{"formula": "Y2MgC (yttrium magnesium carbide)", "sg": "P63/mmc, hexagonal", "xc": "DFT (r2SCAN)", "interband ε2 (3 eV)": 7.2, "interband ε2 (5 eV)": 5.3}
{"formula": "Co2MnSi(110)/perovskite CaSnO3(100) interface", "xc": "r2SCAN+rVV10", "shortest distance across [Å]": 1.78, "interface dipole [eV]": 0.669}
{"formula": "K2PrCl5 (potassium praseodymium chloride)", "sg": "Pnma, orthorhombic", "xc": "r2SCAN+rVV10", "mean electron mass [m_e]": 3.40}
{"formula": "2H-VS2", "sg": "P63/mmc", "xc": "rVV10", "net moment [μB/atom]": 0.3}
{"formula": "Ba2Ag4In3Sn intermetallic", "sg": "P-4m2, tetragonal", "xc": "DFT (r2SCAN)", "states at Fermi level with spin-orbit coupling [per eV per atom]": 0.55}
{"formula": "Ti5In intermetallic", "sg": "P-62m, hexagonal", "xc": "DFT (r2SCAN)", "wavelength (dip in reflectance) [nm]": 410, "reflectance (dip in reflectance) [%]": 51}
{"formula": "Cd3Hg2Se2Te3", "sg": "Cm, monoclinic", "case": "(010) surface, 4.5 Å film", "xc": "hybrid DFT (HSE06)", "surface electron affinity [eV]": 3.5}
{"formula": "Ba2SnN2 (barium tin nitride)", "sg": "Cmce, orthorhombic", "xc": "hybrid DFT (HSE06)", "calculated band gap with spin-orbit coupling [eV]": 0.00}
{"formula": "MnFe2O4", "sg": "Cmcm", "xc": "r2SCAN+U", "largest atomic moment [μB]": 4.13, "magnetisation [T]": 0.00, "lead of parallel spins over the best other order [meV per magnetic atom]": -140, "experimental value": "MnFe2O4 (spinel, Fd-3m): ordered moment 4.6 μB (for Mn, 4.2 K, tetrahedral A site, neutron diffraction), saturation magnetisation 0.52 T (300 K)"}
{"formula": "Ga7AlP8", "sg": "F-43m", "case": "P vacancy, site 16e at 0.88 0.88 0.88", "xc": "r2SCAN with HSE06 band edges", "remark": "further charges may be stable", "zero phonon line (hole capture at charge 0) [eV]": 1.23, "relaxation energy (hole capture at charge 0) [eV]": 0.38, "mean phonon energy (hole capture at charge 0) [meV]": 21, "lower bound on the Huang Rhys factor (hole capture at charge 0)": 17.8, "classical barrier to nonradiative capture (hole capture at charge 0) [eV]": 0.48, "emission peak if radiative (hole capture at charge 0) [eV]": 0.85}
{"formula": "Ba5YS6 (barium yttrium sulfide)", "sg": "C2/m, monoclinic", "xc": "r2SCAN+rVV10", "interband ε2 (3 eV)": 0.09, "interband ε2 (5 eV)": 3.7}
{"formula": "Na5Al(PO4)2F2", "sg": "P-3", "xc": "DFT (r2SCAN)", "field gradient Vzz (Al) [×10²¹ V/m²]": -0.52, "field gradient's asymmetry (Al)": 0.71, "quadrupole coupling size (Al) [MHz]": 1.86, "highest NQR line (Al) [MHz]": 0.515, "field gradient Vzz (P) [×10²¹ V/m²]": -2.47, "field gradient's asymmetry (P)": 0.95}
{"formula": "CaGa2Al2", "sg": "I4/mmm", "xc": "DFT (r2SCAN)", "remark": "without LO-TO splitting", "top optical phonon [cm-1]": 300}
{"formula": "NbMoGe4 (niobium molybdenum germanide)", "sg": "C2/m, monoclinic", "xc": "DFT (r2SCAN)", "bulk modulus [GPa]": 163}
{"formula": "BaZn2Si2O7", "sg": "Cmcm, orthorhombic", "case": "(111) surface, outermost layer Ba, subsurface 2 O, from the bulk band edges", "xc": "DFT (r2SCAN)", "surface ionization energy [eV]": 5.8}
{"formula": "V2Ni3Rh3 intermetallic", "sg": "Pmmm, orthorhombic", "xc": "DFT (r2SCAN)", "unscreened plasma energy of free electrons [eV]": 3.41, "least unscreened plasma energy over polarisations [eV]": 2.93, "lowest plasmon [eV]": 23.80, "plasmonic quality −ε1/ε2 at 633 nm": 0.18, "sunlight absorbed by an opaque piece [%]": 30, "daylight through a 10 nm film [%]": 8}
{"formula": "Mn2CoAl intermetallic", "sg": "F-43m, cubic", "case": "Au replacing Co (AuCo), 12.5% Au", "xc": "PBEsol0", "calculated gap between filled and empty levels [eV]": 0.000, "net spin moment of the cell [μB]": 66, "largest spin moment on one atom [μB]": 3.844}
{"formula": "ScMg14In intermetallic", "sg": "P4/mmm, tetragonal", "xc": "DFT (r2SCAN)", "field gradient Vzz (Sc) [×10²¹ V/m²]": 0.72, "field gradient's asymmetry (Sc)": 0.00, "quadrupole coupling size (Sc) [MHz]": 3.84, "highest NQR line (Sc) [MHz]": 0.822, "field gradient Vzz (In) [×10²¹ V/m²]": -1.10, "field gradient's asymmetry (In)": 0.00}
{"formula": "Ca3Rh2", "sg": "R-3", "xc": "DFT (r2SCAN)", "permittivity at 633 nm (ε1)": -1.0, "permittivity at 633 nm (ε2)": 13}
{"formula": "ZrCuSiAs-type CaFeAsF", "case": "at 300 K", "xc": "DFT (r2SCAN)", "frequency below which heat is carried in 100 nm grains (50%) [cm-1]": 99, "frequency below which heat is carried in 100 nm grains (90%) [cm-1]": 251}
{"formula": "TlBiSe2", "sg": "R-3m", "case": "(10-17) surface", "xc": "r2SCAN+rVV10", "surface energy [J/m2]": 0.4}
{"formula": "Pd6ZnAl5 intermetallic", "sg": "Immm, orthorhombic", "xc": "DFT (r2SCAN)", "mean Bader charge (Pd) [e]": -1.60, "mean Bader charge (Zn) [e]": 0.44, "mean Bader charge (Al) [e]": 1.83}
{"formula": "AgZn2Ga intermetallic", "sg": "Imm2, orthorhombic", "xc": "DFT (r2SCAN)", "field gradient Vzz (Ga) [×10²¹ V/m²]": 2.11, "field gradient's asymmetry (Ga)": 0.54, "quadrupole coupling size (Ga) [MHz]": 8.74, "highest NQR line (Ga) [MHz]": 4.57}
{"formula": "InGaPSb", "sg": "P3m1, trigonal", "xc": "QSGW", "calculated band gap [eV]": 0.8}